First-principles data

monoclinic Ca4Cu (C2/m) by DFT (r2SCAN) -> energy above the convex hull 48 meV per atom, energy of cohesion 2.45 eV/atom, density of states at the Fermi level 0.81 per eV per atom, bare linear specific-heat coefficient γb 9.60 mJ/(mol K²), calculated density 2.13 g/cc
orthorhombic GeMgN2 (Pna21) by r2SCAN, quasi-harmonic to first order, at constant pressure, with the electrons' part, if any -> heat capacity at constant pressure at 300 K (r2SCAN) 68.8 J/(mol K)
monoclinic Ge4VW (C2/m) by PBEsol+DMFT -> Sommerfeld coefficient 6.552 mJ/(mol K²)
monoclinic Si5Y (P2/m) by PET-MAD, harmonic, on a structure that the potential relaxed and DFT didn't -> first phononic band gap edge ratio from a machine-learned interatomic potential (upper/lower, 1 when there is no gap) 1, ZPE (MLIP) 52.2 meV per atom, harmonic lattice entropy at 298 K from ML force field phonons 138.0 J/(mol K)
IrCuAl2 (Cmme) by DFT (r2SCAN) -> energy above the convex hull 0.0 meV per atom, energy of cohesion 5.27 eV/atom, density of states at the Fermi level 0.08 per eV per atom, bare linear specific-heat coefficient γb 0.76 mJ/(mol K²), calculated density 9.68 g/cc, E_form (SOC) -0.708 eV/atom
orthorhombic AuGa5Rh6 (Cmmm) by DFT (r2SCAN) -> energy above the convex hull 20 meV per atom, energy of cohesion 4.78 eV/atom, density of states at the Fermi level 0.22 per eV per atom, bare linear specific-heat coefficient γb 6.2 mJ/(mol K²), calculated density 11.55 g/cc, E_form (SOC) -0.595 eV/atom
rhombohedral NiRh2Sc4Zn (R-3m) by DFT (r2SCAN) -> energy above the convex hull 30 meV per atom, energy of cohesion 4.87 eV/atom, density of states at the Fermi level 0.56 per eV per atom, bare linear specific-heat coefficient γb 10.56 mJ/(mol K²), calculated density 6.29 g/cc
tetragonal Br2ClCrIn (P4/mmm) by r2SCAN+U+rVV10 -> energy above the convex hull 52 meV per atom, density of states at the Fermi level 0.17 per eV per atom, bare linear specific-heat coefficient γb 1.95 mJ/(mol K²), calculated density 4.51 g/cc